Calculated properties

With DFT (r2SCAN), we obtain for orthorhombic La3IrIn (space group Cmmm) a ΔHf of -0.7 eV per atom.

Calculations on C5H9LuN2O8 (space group C2221) with r2SCAN+rVV10 yield an energy offset between the first and second valence bands of 0.00 eV.

Calculations on Ag3BiCd2O6 (space group C2/m) with hybrid DFT (HSE06) yield a computed smallest valence-to-conduction band separation at the same k-point of 0.82 eV, a computed Eg^SOC of 0.76 eV and a computed smallest direct gap including spin–orbit coupling (SOC) of 0.83 eV.

Calculations on the WB(001)/AlNbO4(110) interface with r2SCAN+rVV10 yield a shortest interatomic distance across the interface of 1.46 Å and an interfacial dipole of 0.13 eV.

With hybrid DFT (HSE06), we obtain for Te on P's site next to Te on P's site in zinc-blende GaP (space group F-43m) (remark: the host may rearrange around Te_P–Te_P(0)) an association energy (Fermi energy at the conduction band edge, positive = bound) of 0.26 eV and an association energy (neutral pair from neutral constituents, positive = bound) of 0.26 eV.

With r2SCAN+rVV10 shifted to the HSE06 gap, we obtain for CuMg2InSe4 (space group Cm) a computed offset of the absorption onset above the band gap of 0.03 eV, a photon energy hν at the 10 per micron onset of direct absorption of 3.01 eV, a 589 nm absorption coefficient due to k-conserving transitions of 7.3 per μm and a η_max of an ideal 0.5 μm thick solar cell (direct transitions only) of 30.5 %.

Calculations on Pt3Pd2Cu (space group P-3m1) with PET-OMat-S (machine-learned potential) yield a lowest zone-center optical phonon frequency (negative if imaginary) of 36.08 cm^-1.

With DFT (r2SCAN), we obtain for tetragonal SrFeCoSi2 (space group I-4m2) a computed Eg of 0.0 eV.

With r2SCAN+rVV10, we obtain for rhombohedral TlSmSe2 (space group R-3m) (temp. 300 K) a frequency at which the normalised accumulated lattice thermal conductivity for 100 nm crystallites reaches 50% of 57 cm^-1 and a frequency at which the normalised accumulated lattice thermal conductivity for 100 nm crystallites reaches 90% of 147 cm^-1.

With DFT (r2SCAN), we obtain for Rh10As4P (space group R-3m) a wavelength of the reflectance dip of 440 nm and a dip reflectance of 37 %.

With PET-MAD-S 1.6 (machine-learned potential), we obtain for hexagonal V3SnC2 (space group P63/mmc) a C44 of 97.56 GPa, a Poisson's ratio (Voigt–Reuss–Hill average) of 0.244, a longitudinal wave velocity of the polycrystalline aggregate of 6.772 km/s, a speed of sound (shear waves, polycrystal) of 3.943 km/s and a Debye characteristic temperature from elastic data of 572.2 K.

Calculations on a substitutional fluorine impurity at the sulfur site in wurtz-stannite Li2CdSiS4 (Wyckoff site 4b, x = 0.22, y = 0.83, z = 0.88, growth conditions minimizing the defect formation energy) with r2SCAN with HSE06 band edges yield a formation energy at the VBM for charge state +1 of -1.00 eV and a formation energy at the VBM for charge state -1 of 4.31 eV.

With r2SCAN+rVV10, we obtain for orthorhombic Na2SrCdAs2 (space group Pmc21) a me* along a of 0.082 m0, an electron effective mass along the c axis of 0.094 m0 and an effective electron mass in the b direction of 0.11 m0.

Calculations on BeHgZn2S4 (space group R3m) (+1.5% uniaxial strain along [1-100]) with DFT (PBEsol) yield a lowest zone-center optical phonon frequency (negative if imaginary) of 29.12 cm^-1.

Calculations on perovskite TbCrO3 (temp. 300 K) with r2SCAN+U yield a frequency at which the normalised accumulated lattice thermal conductivity for 100 nm crystallites reaches 50% of 79 cm^-1 and a frequency at which the normalised accumulated lattice thermal conductivity for 100 nm crystallites reaches 90% of 295 cm^-1.

Calculations on In5NP3As (space group Imm2) (-3% uniaxial strain along [100]) with GFN1-xTB (tight binding) (remark: without LO-TO splitting) yield a highest-frequency Γ mode without LO–TO splitting of 395 cm^-1.

With hybrid DFT (HSE06), we obtain for NH4H2PO4 (space group P212121) a computed smallest valence-to-conduction band separation at the same k-point of 7.28 eV and a computed Eg^SOC of 7.16 eV. As measured, NH4H2PO4 (I-42d) has an optical gap of 6.8 eV (approximate one-photon absorption edge).

With r2SCAN+rVV10, we obtain for monoclinic CsKHgBr4 (space group P21/m) a volume per atom of 37 Å³ per atom.

Calculations on a substitutional sulfur impurity at the carbon site neighboring the hydrogen interstitial in 4H-SiC with hybrid DFT (HSE06) yield an association energy ((S(C)–H(i))^+ from S(C)^2+ + H(i)^-, positive = bound) of 1.69 eV.

With r2SCAN+rVV10, we obtain for the HfC(100)/monoclinic HfZrO4(001) [ferroelectric hafnia (100)] interface (remark: this method failed a lab check: work of separation) a work of separation per unit area of 2.06 J m⁻².

With HISS, we obtain for trigonal ordered Ga2.5Al0.5N2As (space group P3m1) a volume per atom of 14 Å³ per atom.

Calculations on hexagonal Zr6FeAs2 (space group P-62m) with DFT (r2SCAN) yield an average DOS within approximately ±0.4 eV of the Fermi level of 0.872 states/eV per atom, a Voigt–Reuss–Hill shear modulus of 66.36 GPa, a VRH Young's modulus of 170.2 GPa, a C11 of 214.3 GPa, a C12 of 85.71 GPa and a C13 of 96.58 GPa.

Calculations on tetragonal Mn2InO4 (space group I41/amd) with r2SCAN+U yield a dNN(Mn–O) of 2.04 Å and a dNN(In–O) of 2.07 Å.

With hybrid DFT (HSE06), we obtain for the hydrogen interstitial neighboring the hydrogen interstitial in anatase TiO2 (remark: shallow levels aren't counted) an only thermodynamically stable charge state of 2 e.

With PBEsol+SOC, we obtain for trigonal TiNb3C2 (space group P3m1) an average DOS within approximately ±0.2 eV of the Fermi level of 0.752 states/eV per atom.

With DFT (r2SCAN), we obtain for monoclinic CaAg3In2 (space group C2/m) a ΔHf of -0.3 eV per atom.

Calculations on BaAg3In4 (space group P4/mmm) with DFT (r2SCAN) (remark: metallic, and in good metals electrons carry most of the heat) yield a Pugh's ratio B/G of 2.98, a longitudinal sound velocity of 3.18 km/s, a vt of 1.53 km/s, a mean sound velocity vm of 1.72 km/s, a Debye temperature of 173 K and a κ_min of 0.40 W m⁻¹ K⁻¹.

With DFT (r2SCAN), we obtain for monoclinic Cs(H3PO4)(H2PO4) (space group P21/c) an effective mass of holes in the c direction of 19 m0 and a hole effective mass along b of 24 m0.

With DFT (r2SCAN), we obtain for Mg3In2Sn2 (space group C2/m) an unscreened intraband plasma energy of 5.03 eV, a smallest eigenvalue of the unscreened plasma frequency tensor of 4.28 eV, a lowest plasmon frequency of 12.16 eV, a plasmonic quality factor −ε1/ε2 at 633 nm of 0.11, a solar absorptivity of the opaque material of 35 % and a VLT (10 nm film) of 12 %.

With DFT (r2SCAN), we obtain for orthorhombic TiNb6V (space group Cmmm) a magnetic moment on the titanium atom of -0.71 Bohr magnetons and a magnetic moment on the vanadium atom of 1.56 Bohr magnetons.

Calculations on LiAuF2 (space group R-3m) with DFT (r2SCAN) yield an effective hole mass parallel to the ab plane of 0.52 m0 and an effective mass of holes in the c direction of 3.1 m0.

With DFT (PBEsol), we obtain for orthorhombic LiNi5 (space group Cmmm) a ΔHf of 0.0 eV per atom.